Calculated properties

formula & space group & functional & result \\
\hline
Cs5Au2HCl & Cmcm & r2SCAN+rVV10 & orbital-resolved DOS at E_F for Au 5d (eV⁻¹ per Au atom) 0.006; orbital-resolved DOS at E_F for H 1s (eV⁻¹ per H atom) 0.051; orbital-resolved DOS at E_F for Cl 3p (eV⁻¹ per Cl atom) 0.028 \\
Fe₂Ni₉Ir & P4/mmm & r2SCAN & orbital-resolved DOS at E_F for Fe 3d (eV⁻¹ per Fe atom) 0.39; orbital-resolved DOS at E_F for Ni 3d (eV⁻¹ per Ni atom) 0.82; orbital-resolved DOS at E_F for Ir 5d (eV⁻¹ per Ir atom) 1.23 \\
NpCoGe2 & Cmcm & r2SCAN & orbital-resolved DOS at E_F for Np 6d (eV⁻¹ per Np atom) 0.37; orbital-resolved DOS at E_F for Np 5f (eV⁻¹ per Np atom) 0.56; orbital-resolved DOS at E_F for Co 3d (eV⁻¹ per Co atom) 0.76; orbital-resolved DOS at E_F for Ge 4s (eV⁻¹ per Ge atom) 0.031; orbital-resolved DOS at E_F for Ge 4p (eV⁻¹ per Ge atom) 0.22 \\
Zr4RuCu3 & P4/mmm & r2SCAN & orbital-resolved DOS at E_F for Zr 4d (eV⁻¹ per Zr atom) 1.35; orbital-resolved DOS at E_F for Ru 4d (eV⁻¹ per Ru atom) 0.33; orbital-resolved DOS at E_F for Cu 3d (eV⁻¹ per Cu atom) 0.24 \\
Ba5Sr24 & R3m & r2SCAN & orbital-resolved DOS at E_F for Ba 5d (eV⁻¹ per Ba atom) 0.81; orbital-resolved DOS at E_F for Sr 4d (eV⁻¹ per Sr atom) 0.72 \\